First-principles data

## orthorhombic In₄PdRhSr₂ (space group Amm2)
r²SCAN results
4d-projected electron count per Rh site in the occupied bands: 8.6
centroid of the occupied Rh 4d PDOS (EF = 0): -1.95 eV
4d-projected electron count per Pd site in the occupied bands: 9.4
centroid of the occupied Pd 4d PDOS (EF = 0): -3.16 eV
5s-projected electron count per In site in the occupied bands: 1.2
centroid of the occupied In 5s PDOS (EF = 0): -5.64 eV

## orthorhombic GaFe₄Cr (space group Imma)
r²SCAN results
3d-projected electron count per Cr site in the occupied bands: 5.1
centroid of the occupied Cr 3d PDOS (EF = 0): -2.69 eV
3d-projected electron count per Fe site in the occupied bands: 6.7
centroid of the occupied Fe 3d PDOS (EF = 0): -2.72 eV
4s-projected electron count per Ga site in the occupied bands: 1.2
centroid of the occupied Ga 4s PDOS (EF = 0): -7.53 eV

## rhombohedral V₂Ra₃S₈ (space group R-3m)
r2SCAN+rVV10 results
3d-projected electron count per V site in the occupied bands: 3.7
band center ε_3d − E_VBM of occupied V states: -2.38 eV
3p-projected electron count per S site in the occupied bands: 4.9
band center ε_3p − E_VBM of occupied S states: -1.88 eV

## monoclinic InY₆Si₂Te₃ (space group C2/m)
r2SCAN+rVV10 results
3p-projected electron count per Si site in the occupied bands: 3.3
centroid of the occupied Si 3p PDOS (EF = 0): -1.45 eV
5s-projected electron count per Te site in the occupied bands: 1.6
centroid of the occupied Te 5s PDOS (EF = 0): -11.89 eV
5p-projected electron count per Te site in the occupied bands: 4.5
centroid of the occupied Te 5p PDOS (EF = 0): -3.54 eV